Simulation summary

Hf2MnCu (P4/mmm), double counting: fixed, kelvin: 600; PBEsol+DMFT at 600 K with a fixed double counting, paramagnetic; paramagnet's gap by DMFT 0.0 eV; mass enhancement by DMFT 1.8; electronic heat capacity coefficient γ by DMFT, per formula unit 26.6 mJ/(mol K²); paramagnet's largest lasting local moment along one axis by DMFT 1.3 μB; largest instantaneous local moment along one axis by DMFT 2.31 μB